Simulation summary

Mg2V3O8 (P6_3mc, #186) by r2SCAN + SOC -> spin-only saturation magnetization μ₀M_s 0.26 T
FeCo2InC (P4/mmm) by r2SCAN + SOC -> spin-only saturation magnetization μ₀M_s 0.84 T
MnGeTe4 (P2/m, #10) by r2SCAN + SOC -> spin-only saturation magnetization μ₀M_s 0.20 T
Co2Ni3Pd (R-3m, #166) by r2SCAN + SOC -> spin-only saturation magnetization μ₀M_s 1.11 T
NiPt (Pmmm, #47) by r2SCAN + SOC -> spin-only saturation magnetization μ₀M_s 0.54 T [experiment: NiPt (disordered, Fm-3m): saturation moment per atom = 0.25 μB (disordered, vibrating sample magnetometer)]
Zr12Co5Bi (Immm, #71) by r2SCAN + SOC -> spin-only saturation magnetization μ₀M_s 0.13 T
Hf3CoN (Cmcm, #63) by r2SCAN + SOC -> spin-only saturation magnetization μ₀M_s 0.11 T
Ta5VFe4 (P4/mmm) by r2SCAN + SOC -> spin-only saturation magnetization μ₀M_s 0.20 T
Co28Al (I-43m, #217) by r2SCAN + SOC -> spin-only saturation magnetization μ₀M_s 1.83 T
Fe2NiPd6 (Fmmm, #69) by r2SCAN + SOC -> spin-only saturation magnetization μ₀M_s 0.89 T
Ca2CrHfO6 (P2_1/c, #14) by r2SCAN + SOC -> spin-only saturation magnetization μ₀M_s 0.20 T
Ca6Fe7V3O24 (I-43d, #220) by r2SCAN + SOC -> spin-only saturation magnetization μ₀M_s 0.12 T [experiment: Ca3Fe2(Fe1.5V1.5)O12 (alloy, garnet, Ia-3d): saturation moment per atom = 0.115 μB (ceramic, extrapolated to 0 K)]
KCu3O2(AsO4)2 (C2/m, #12) by r2SCAN + SOC -> spin-only saturation magnetization μ₀M_s 0.11 T
VFe5Si4 (P4/mmm, #123) by r2SCAN + SOC -> spin-only saturation magnetization μ₀M_s 0.06 T
NiRhCu3 (Cc, #9) by r2SCAN + SOC -> spin-only saturation magnetization μ₀M_s 0.15 T
Mn2Pd9In (P4/mmm, #123) by r2SCAN + SOC -> spin-only saturation magnetization μ₀M_s 0.63 T